| Crystal | Symmetry | Theory | Remark | B/G ratio | Compressional wave velocity [km s⁻¹] | Transverse sound velocity [km s⁻¹] | Average sound velocity [km s⁻¹] | Debye characteristic temperature [K] | Minimum lattice thermal conductivity [W/m·K] |
|---|---|---|---|---|---|---|---|---|---|
| intermetallic CaSc2Mg3 | P4/mmm, #123 | r²SCAN | metallic, and in good metals electrons carry most of the heat | 1.61 | 5.83 | 3.40 | 3.77 | 380 | 0.81 |